Simulation summary

Q: What does PBEsol+DMFT give for Nb₈Re (space group I4/mmm) (under 16 GPa pressure)?
A: The electronic heat capacity coefficient γ is 23.454 mJ/(mol K²).

Task: estimate the PBEsol+DMFT result for the (110) surface of TiFe2Al (space group Fm-3m) (8.1 Å film).
Answer: electronic heat capacity coefficient γ 25.952 mJ/(mol K²)

Q: What does PBEsol+DMFT give for hexagonal vanadium disilicide (VSi2)?
A: The electronic heat capacity coefficient γ is 6.885 mJ/(mol K²).
Experiment gives VSi2 (P6422) a Sommerfeld coefficient of 6.06 mJ/(mol K²) (low-temperature specific heat).

Q: What does PBEsol+DMFT give for RhIn₂ (space group Fm3̄m)?
A: The electronic heat capacity coefficient γ is 3.747 mJ/(mol K²).

Q: What does PBEsol+DMFT give for NbRu₅NiAl₅ (space group I4̄m2)?
A: The electronic heat capacity coefficient γ is 12.13 mJ/(mol K²).

Q: What does PBEsol+DMFT give for Pt₂CoNi (space group C2/m)?
A: The electronic heat capacity coefficient γ is 111.84 mJ/(mol K²).

Task: estimate the PBEsol+DMFT result for HfMoSn2Se8 (space group C2/m).
Answer: electronic heat capacity coefficient γ 36.42 mJ/(mol K²)

Task: estimate the PBEsol+DMFT result for Y₄FeRuCo₂ (space group Pm) (-0.75% equibiaxial strain in (010)).
Answer: electronic heat capacity coefficient γ 53.512 mJ/(mol K²)

Task: estimate the PBEsol+DMFT result for W2RuPt (space group I4/mmm).
Answer: electronic heat capacity coefficient γ 4.484 mJ/(mol K²)

Task: estimate the PBEsol+DMFT result for Ti₃Co₆Ni₂Pt (space group C2/m).
Answer: electronic heat capacity coefficient γ 62.23 mJ/(mol K²)

Task: estimate the PBEsol+DMFT result for BaCu₃O₄ (space group Cmmm).
Answer: electronic heat capacity coefficient γ 24.696 mJ/(mol K²)

Task: estimate the PBEsol+DMFT result for TiW₂Re₄ (space group I4mm).
Answer: electronic heat capacity coefficient γ 13.671 mJ/(mol K²)

Task: estimate the PBEsol+DMFT result for the (110) surface plane of Sc₅CoAg₄ (space group P4/mmm) (4.6 Å thick film).
Answer: electronic heat capacity coefficient γ 30.62 mJ/(mol K²)

Q: What does PBEsol+DMFT give for TiPt₂Ge₃ (space group Pm)?
A: The electronic heat capacity coefficient γ is 8.940 mJ/(mol K²).

Q: What does PBEsol+DMFT give for Ti₆O (space group Cmmm)?
A: The electronic heat capacity coefficient γ is 17.185 mJ/(mol K²).

Task: estimate the PBEsol+DMFT result for HfNbCGe (space group P3̄m1) (+1.2% equibiaxial strain in (112̄0)).
Answer: electronic heat capacity coefficient γ 3.452 mJ/(mol K²)

Q: What does PBEsol+DMFT give for Ti5MoFe6 (space group Immm) (+1.2% uniaxial strain along [100])?
A: The electronic heat capacity coefficient γ is 39.48 mJ/(mol K²).

Task: estimate the PBEsol+DMFT result for Co₉Al₂Ga (space group Immm).
Answer: electronic heat capacity coefficient γ 318.2 mJ/(mol K²)

Task: estimate the PBEsol+DMFT result for CoNi₂ (space group I4/mmm) (+1% equibiaxial strain in (001)).
Answer: electronic heat capacity coefficient γ 75.00 mJ/(mol K²)

Q: What does PBEsol+DMFT give for the (001) surface plane of Co₄Ni (space group C2/m) (10.5 Å thick film)?
A: The electronic heat capacity coefficient γ is 83.45 mJ/(mol K²).

Q: What does PBEsol+DMFT give for PdPt₅ (space group C2/m) (under 7.5 GPa pressure)?
A: The electronic heat capacity coefficient γ is 24.972 mJ/(mol K²).

Q: What does PBEsol+DMFT give for MnNi₃Te₃Se (space group R3m)?
A: The electronic heat capacity coefficient γ is 11.656 mJ/(mol K²).

Q: What does PBEsol+DMFT give for HfZr₂Rh₆Ga₃ (space group Immm) (under 7.5 GPa pressure)?
A: The electronic heat capacity coefficient γ is 7.86 mJ/(mol K²).

Q: What does PBEsol+DMFT give for Y₅Ti₃N₈ (space group R3̄m) (+0.8% axial strain in the [11̄00] direction)?
A: The electronic heat capacity coefficient γ is 13.87 mJ/(mol K²).

Q: What does PBEsol+DMFT give for Ru₄CoAl₅ (space group P4/mmm)?
A: The electronic heat capacity coefficient γ is 20.14 mJ/(mol K²).

Q: What does PBEsol+DMFT give for Co₃Au₃Ag₂ (space group Pm)?
A: The electronic heat capacity coefficient γ is 96.08 mJ/(mol K²).

Q: What does PBEsol+DMFT give for the (100) surface plane of Ni₈Cu₃ (space group C2/m) (3.8 Å thick film)?
A: The electronic heat capacity coefficient γ is 357.4 mJ/(mol K²).

Task: estimate the PBEsol+DMFT result for TaCo₂Ni (space group R3̄m).
Answer: electronic heat capacity coefficient γ 12.880 mJ/(mol K²)

Q: What does PBEsol+DMFT give for MoCu₃Te₄ (space group P4̄3m)?
A: The electronic heat capacity coefficient γ is 22.088 mJ/(mol K²).

Q: What does PBEsol+DMFT give for VTa₂ (space group I4/mmm)?
A: The electronic heat capacity coefficient γ is 12.606 mJ/(mol K²).

Q: What does PBEsol+DMFT give for WMoN (space group Imma)?
A: The electronic heat capacity coefficient γ is 3.780 mJ/(mol K²).

Task: estimate the PBEsol+DMFT result for the (101̄1) surface plane of MgFe₆Ge₄ (space group R3̄m) (8.4 Å thick film).
Answer: electronic heat capacity coefficient γ 119.6 mJ/(mol K²)